First-principles data

- Pt-Cu-Au compound Pt<sub>2</sub>Cu<sub>3</sub>Au<sub>2</sub> in #12: DFT-r2SCAN mean Pt Bader volume 17.1 Å3, mean Cu Bader volume 11.1 Å3, mean Au Bader volume 16.8 Å3
- wurtz-kesterite Li<sub>2</sub>Se<sub>4</sub>SnZn, substitutional Al on the Zn site: DD-RSH-CAM transition level (-1/+1) above E<sub>v</sub> 2.63 eV, transition level (-1/+1) below E<sub>c</sub> 0.63 eV
- Rh3Pb2S2 in R-3m: DFT-r2SCAN volume-normalised absorption cross-section of a small spherical particle in water over 400–700 nm 14 μm²/μm³, volume-normalised absorption cross-section of a small spherical particle in water over 700–1350 nm 5.0 μm²/μm³
- Al<sub>4</sub>NP<sub>2</sub>Sb in #115, -0.8% biaxial strain in the (110) plane: DFT-HSE06 min. optical phonon freq. at Γ (imag. as negative) 67.62 cm-1
- La-Rh-Ag compound La<sub>2</sub>Rh<sub>2</sub>Ag in #10, -1.2% biaxial strain in the (001) plane: PET-MAD-S 1.6 (machine-learned potential) volume per atom 22.9 Å³/atom
- epsilon-InSe in #187: HSE06 + SOC undoped a-axis Seebeck coefficient at 600 K -828 uV/K, undoped a-axis Seebeck coefficient at 900 K -559 uV/K, c-axis Seebeck coefficient α<sub>c</sub> (undoped, T = 600 K) -23 uV/K
- zirconium nickel silicide ZrNiSi in #62, electrons as charge carriers: HSE06 + SOC Seebeck coefficient S at T = 900 K and doping concentration 1e+18 cm⁻³ -40 uV/K, Seebeck coefficient S at T = 900 K and doping concentration 1e+19 cm⁻³ -41 uV/K, Seebeck coefficient S at T = 900 K and doping concentration 1e+20 cm⁻³ -48 uV/K, Seebeck coefficient S at T = 900 K and doping concentration 1e+21 cm⁻³ -85 uV/K
- AlBiO<sub>6</sub>Te in #149, at 300 K: DFT-r2SCAN frequency below which phonons contribute 50% of κ<sub>L</sub> 70 cm-1, frequency below which phonons contribute 90% of κ<sub>L</sub> 311 cm-1